r²SCAN run on AlAu6Cu2 (space group Fmmm) finished: bare conduction-electron plasma energy Ep = 7.49 eV, smallest principal value of unscreened ħω_p = 7.07 eV, −ε1/ε2 at 633 nm = 2.4, opaque-surface solar absorptance α_sol = 22 %, luminous transmittance T_lum for a 10 nm thin film = 45 %, spectral width of the indefinite-permittivity range = 0.00 eV
r²SCAN run on Y2K2Sb2S9 (space group Pba2) finished: minimum S–S interatomic distance = 2.12 Å, NN Sb–S separation = 2.48 Å, NN Y–S separation = 2.76 Å, NN K–S separation = 3.20 Å